According to GGA-PBEsol, Cr2Nb2C3 (space group C2/m) has a cell volume of 150.1 Å³ and a number of formula units Z of 2.
At the DFT-LDA level, Ti (space group Im-3m) shows a cell volume (2 atoms) of 31.68 Å³.
According to r2SCAN0, hexagonal ReB2 (space group P63/mmc) has a cell volume (6 atoms) of 53.46 Å³.
According to SevenNet-l3i5 (machine-learned potential), Sn4Pb2S3Te3 (space group P2/m) has a cell volume of 361.2 Å³ and a number of formula units Z of 1.
At the r2SCAN meta-GGA level, PbFCl-type LaSeF shows a cell volume of 123.9 Å³ and a number of formula units Z of 2.
At the GGA-PBEsol level, LiKTe (space group P63/mmc) shows a cell volume (6 atoms) of 181.5 Å³.
According to r2SCAN meta-GGA, GaAgSr2 (space group R3m) has a cell volume (hexagonal axes, 12 atoms) of 434.3 Å³.
According to GFN1-xTB (tight binding), SnSi2 (space group P3m1) has a cell volume (12 atoms) of 301.5 Å³.